Computed values

crystal, symmetry, system, theory, remark, result
Zr5TiSn2, I4/mmm, +4.5% shear strain between [001] and [110], HSE12s, -, frequency of the lowest Γ-point optical mode (negative values denote imaginary frequencies) 30.08 cm^-1
Al(001) on ZrO2(210) (polar orthorhombic hafnia structure), -, -, r2SCAN+rVV10, this method failed its lab check, separation work 1.26 J m-2; work of adhesion (capped at twice the metal surface energy) 1.26 J m-2; contact angle 87 °
PdPt5Ga2, Pbam, -, r2SCAN, -, ΔH_f -0.46 eV per atom
Cu3Ag, P4/nmm, -, r2SCAN, "metallic, and in good metals electrons carry most of the heat", electronic contribution to the thermal conductivity at 300 K (Wiedemann–Franz law) 290 W/(m·K); K/μ 4.16; longitudinal sound velocity 4.40 km/s; transverse wave speed c_T 1.88 km/s; Debye-averaged speed of sound 2.12 km/s; θ_D 269 K; glass limit of κ_lat 0.82 W/(m·K)